formula  symmetry  case  functional  remark  result
K4CdZnGe2  C2/m  -  DFT (r2SCAN)  -  electron density-of-states effective mass 0.90 m₀; effective density of states in the conduction band at room temperature 2.1e+19 per cm³; CB1–CB2 separation 0.37 eV; effective mass (holes) 1.0 m₀; hole density-of-states effective mass 1.1 m₀; effective density of states in the valence band at room temperature 2.8e+19 per cm³
CaHfNb2O8  I-4m2  -  hybrid DFT (HSE06)  -  volume 13.6 A^3/atom
Mg16AuAl12  Cm  -  DFT (r2SCAN)  -  shear modulus of elasticity 27.0 GPa; E 69.7 GPa; transverse contraction ratio 0.29; calculated density 2.68 g/cm³; inverse volume compressibility 55.9 GPa; universal anisotropy index A^U 0.32
C<sub>10</sub>H<sub>20</sub>Cl<sub>2</sub>N<sub>4</sub>Pd  P2<sub>1</sub>/c  -  r2SCAN + SOC  -  VB spin splitting 0.00 meV; spin-splitting parameter α of the valence band 0.00 eV Å; magnitude of the conduction-band spin splitting 0.00 meV; coefficient α of the linear-in-k spin splitting in the conduction band 0.00 eV Å
monoclinic Cu2GeS3  Cc  +0.5% biaxial strain in the (010) plane  DFT (r2SCAN)  without LO-TO splitting  highest-frequency Γ mode without LO–TO splitting 395 cm⁻¹
Ca<sub>5</sub>Sr<sub>6</sub>Ba  C2/m  -  DFT (r2SCAN)  -  volume 51.8 A^3/atom
AgAsSe2  P4mm  -  DFT (r2SCAN)  -  optical absorption per unit volume of a small spherical particle in water between 400 and 700 nm 18 μm²/μm³; optical absorption per unit volume of a small spherical particle in water between 700 and 1350 nm 2.7 μm²/μm³
PdRh<sub>2</sub>Mg<sub>8</sub>  C2/m  (010) facet, PdRh2Mg8 termination above PdRh2Mg8  DFT (r2SCAN)  -  out-of-plane displacement of outer rhodium atoms (positive away from the slab centre) -0.25 Å; out-of-plane displacement of outer palladium atoms (positive away from the slab centre) -0.51 Å
PuCePbO<sub>2</sub>  I4mm  -  DFT (r2SCAN)  -  unsigned on-site spin magnetic moment (Ce, w/ SOC) 0.74 Bohr magnetons; unsigned on-site spin magnetic moment (Pu, w/ SOC) 4.10 Bohr magnetons; net spin moment with SOC 5.45 μB per formula unit
AuMoZrHf  P4mm  -  hybrid DFT (HSE06)  -  mean density of states in a window of roughly ±0.2 eV centred on E<sub>F</sub> 0.584 states/eV per atom; average Fermi velocity 5.056 10⁵ m/s
PrHoH2Br4  P-6m2  -  hybrid DFT (HSE06)  4f levels left out  calculated lowest direct bandgap 4.42 eV
ZnCu<sub>3</sub>Ti<sub>8</sub>  P4/mmm  -  DFT (r2SCAN)  -  mean Bader atomic volume of titanium 13.3 Å^3; mean Bader atomic volume of copper 18.2 Å^3; mean Bader atomic volume of zinc 19.2 Å^3
NaSbBr<sub>4</sub>  C2/c  -  r2SCAN+rVV10  -  hole density-of-states effective mass 3.2 m₀; effective density of states in the valence band at room temperature 1.4e+20 per cm³; ΔE(VB1–VB2) 0.06 eV
β-manganese dioxide  -  -  r2SCAN+U with the gap of HSE06, with independent particles  -  Im(ñ) of the film at 365 nm 0.50; real part of the film's complex refractive index at 365 nm 3.60
BaPdZn  P63/mmc  (11-24) surface  DFT (r2SCAN)  -  work function φ 2.67 eV
tetragonal AlInAs<sub>2</sub>(112) [zincblende (110)]/chalcopyrite CuAlTe<sub>2</sub>(110) interface, coincidence cell 2  -  -  r2SCAN+rVV10 with dielectric-dependent hybrid r2SCAN band edges  not checked against measurements  valence band offset E<sub>v</sub>(AlInAs<sub>2</sub>) − E<sub>v</sub>(CuAlTe<sub>2</sub>) -0.27 eV; conduction band offset E<sub>c</sub>(AlInAs<sub>2</sub>) − E<sub>c</sub>(CuAlTe<sub>2</sub>) -0.92 eV
ClBr  P2<sub>1</sub>/c  -  r2SCAN+D3(BJ)  without LO-TO splitting  highest-frequency Γ mode without LO–TO splitting 386 cm⁻¹
AlScSr<sub>2</sub>O<sub>5</sub>  Ima2  T/K = 300  DFT (r2SCAN)  -  intragranular κ<sub>lat</sub> along the a axis (grain size 100 nm) 1.8 W/(m K); lattice thermal conductivity κ<sub>L</sub> of an individual 100 nm crystallite along the b axis 2.2 W/(m K); lattice contribution to the thermal conductivity along c within one grain of size 100 nm 3.1 W/(m K)
Al<sub>4</sub>ScSr  F-43m  -  DFT (r2SCAN)  -  average net Bader charge per Sr atom 1.15 e; average net Bader charge per Sc atom 1.37 e; average net Bader charge per Al atom -0.63 e
Ag<sub>2</sub>Ba<sub>2</sub>SbP  P-6m2  holes  r2SCAN + SOC  The undoped crystal's own electrons and holes change the coefficient by 10 μV/K or more up to 10¹⁸ per cm³ at 300 K, up to 10¹⁹ at 600 K and up to 10²⁰ at 900 K, and the second set's often at heavier doping and lower temperature too. Those values hang on the gap, and on giving electrons and holes the same relaxation time. r2SCAN usually makes a gap too narrow. HSE06 gives these bands a gap of 0.38 eV  maximum S²σ/τ at room temperature for abs(S) ≥ 100 μV/K 2.1 ×10¹⁰ W/(m K² s); maximum S²σ/τ at 600 K for abs(S) ≥ 100 μV/K 10 ×10¹⁰ W/(m K² s); maximum S²σ/τ at 900 K for abs(S) ≥ 100 μV/K 20 ×10¹⁰ W/(m K² s)
TaLaGe<sub>3</sub>  P6<sub>3</sub>/mmc  -  DFT (r2SCAN)  -  stiffness coefficient c<sub>11</sub> 206 GPa; stiffness coefficient c<sub>12</sub> 71.0 GPa; stiffness coefficient c<sub>13</sub> 65.8 GPa; stiffness coefficient c<sub>33</sub> 190 GPa; stiffness coefficient c<sub>44</sub> 72.1 GPa
AlMgSr  Imma  -  DFT (r2SCAN)  -  absolute value of eQV_zz/h at the magnesium nucleus 1.16 MHz; highest zero-field quadrupole resonance frequency of the Mg nuclei 0.332 MHz; EFG tensor eigenvalue V<sub>zz</sub> for Al 1.40 ×10²¹ V/m²; quadrupole asymmetry parameter for aluminum 0.05; absolute value of eQV_zz/h at the aluminum nucleus 4.95 MHz; highest zero-field quadrupole resonance frequency of the Al nuclei 1.49 MHz
PtZr<sub>2</sub>Si<sub>2</sub>  Immm  -  DFT (r2SCAN)  -  stiffness coefficient c<sub>11</sub> 301 GPa; stiffness coefficient c<sub>12</sub> 139 GPa; stiffness coefficient c<sub>13</sub> 109 GPa; stiffness coefficient c<sub>22</sub> 305 GPa; stiffness coefficient c<sub>23</sub> 88.1 GPa; stiffness coefficient c<sub>33</sub> 301 GPa
Zr<sub>2</sub>HfSrN<sub>4</sub>  R3m  -  DFT (r2SCAN)  -  Sr 4d projected DOS at the Fermi level (states/eV per Sr atom) 0.23; Hf 5d projected DOS at the Fermi level (states/eV per Hf atom) 0.26; Zr 4d projected DOS at the Fermi level (states/eV per Zr atom) 0.41; N 2p projected DOS at the Fermi level (states/eV per N atom) 0.071
SrNpP<sub>2</sub>O<sub>8</sub>  Cmce  -  r2SCAN+U  -  6d orbital population per Np atom (occupied states) 1.4; occupied Np 6d band centre relative to the VBM -4.43 eV; 5f orbital population per Np atom (occupied states) 3.6; occupied Np 5f band centre relative to the VBM -0.81 eV; 3p orbital population per P atom (occupied states) 1.0; occupied P 3p band centre relative to the VBM -5.37 eV
molybdenum borosilicide (T2)  -  -  DFT (r2SCAN)  -  average interband ε₂ between 800 and 2500 nm 63
Sn<sub>3</sub>SeS<sub>3</sub>  P2<sub>1</sub>/m  -  r2SCAN+rVV10  -  density of electronic states at ε<sub>F</sub> 0.022 per eV per atom
Bi<sub>3</sub>Ca<sub>5</sub>  P6<sub>3</sub>/mcm  -  r2SCAN+rVV10  -  shear modulus of elasticity 26 GPa; E 64 GPa
cubic HfO<sub>2</sub>(111)/orthorhombic AlGaN<sub>2</sub>(010) [wurtzite (10-10)] interface  -  -  r2SCAN+rVV10 with HSE06 band edges  -  valence band offset E<sub>v</sub>(HfO<sub>2</sub>) − E<sub>v</sub>(AlGaN<sub>2</sub>) -1.21 eV; conduction band offset E<sub>c</sub>(HfO<sub>2</sub>) − E<sub>c</sub>(AlGaN<sub>2</sub>) -0.171 eV
silicon  -  palladium interstitial (Pd<sub>i</sub>), at the chemical potential limit most favorable to the defect  r2SCAN with HSE06 band edges  further charges may be stable  formation energy E<sub>f</sub> of the defect with charge +2 for a Fermi level at the top of the valence band 2.15 eV; formation energy E<sub>f</sub> of the defect with charge +1 for a Fermi level at the top of the valence band 1.98 eV; formation energy E<sub>f</sub> of the defect with charge 0 for a Fermi level at the top of the valence band 1.80 eV
ThBaLi<sub>2</sub>Br<sub>8</sub>  P2/m  -  r2SCAN+rVV10  -  occupied Br 4p band centre relative to the VBM -1.29 eV
CdCa<sub>2</sub>SrF<sub>8</sub>  Pmmm  -  DFT (r2SCAN)  -  ΔE(VB1–VB2) 0.00 eV